Task: estimate the r²SCAN result for Ba4CaSb3O12 [Im-3m].
Answer: V/N 14.8 A^3/atom

Task: estimate the DFT-LDA result for NiW [Pm-3m, no. 221] (on the lattice of NiMn).
Answer: density of states within about 0.2 eV of the Fermi energy 1.213 states/eV per atom, Fermi velocity averaged over the Fermi surface 3.789 10⁵ m/s and largest atomic spin magnetic moment 0.000 μ_B

Task: estimate the r²SCAN result for SrMoO3(HAsO4)·H2O [C2/c, no. 15].
Answer: n(Mo 4d) per atom summed over filled states 3.4, occupied Mo 4d band centre relative to the VBM -3.54 eV, n(H 1s) per atom summed over filled states 0.3, occupied H 1s band centre relative to the VBM -6.71 eV, n(As 4s) per atom summed over filled states 0.6 and occupied As 4s band centre relative to the VBM -8.76 eV

Task: estimate the r²SCAN result for Ti4NbAu3 [P4/mmm, no. 123].
Answer: resistivity–mean free path product along the worst axis 23.2 ×10⁻¹⁶ Ω m²

Task: estimate the r²SCAN result for CsAg2RhF6 [R-3] (+1.6% uniaxial strain along [11-20]).
Answer: frequency of the lowest Γ-point optical mode (negative values denote imaginary frequencies) 40.78 cm^-1, average electronic part of the relative permittivity 2.905 and directionally averaged long-wavelength refractive index 1.704

Task: estimate the r²SCAN result for Cu2Al3 [R-3m].
Answer: interband part of Im ε(ω) at a photon energy of 3 eV 17 and interband part of Im ε(ω) at a photon energy of 5 eV 5.6

Q: What does r²SCAN give for La4CoAg3 [P4/mmm]?
A: The V/N is 26.5 A^3/atom.

In experiments on ZrS2 (P-3m1), the band gap is 1.82 eV.
Task: estimate the HSE result for ZrS2 [Fd-3m, no. 227].
Answer: theoretical VBM–CBM gap 1.26 eV

Task: estimate the r²SCAN result for ordered SnAs0.5P0.5 [R-3m, no. 166].
Answer: interband part of Im ε(ω) at a photon energy of 3 eV 18 and interband part of Im ε(ω) at a photon energy of 5 eV 3.2

Q: What does r²SCAN+rVV10 with HSE06 band edges give for HgCdTe2 (100) [P-4m2] [zincblende (110)] covered by CaF2 (110) [Fm-3m]?
A: The valence-band offset (CaF2 minus HgCdTe2) is -4.81 eV and the conduction-band offset (CaF2 minus HgCdTe2) is 4.25 eV.

Task: estimate the HSE result for the (001) surface of Ir2NiGe4 [C2/m] (11.1 Å film).
Answer: theoretical VBM–CBM gap 0.00 eV

Q: What does r²SCAN give for LiCu6 [R-3, no. 148]?
A: The V/N is 11.5 A^3/atom.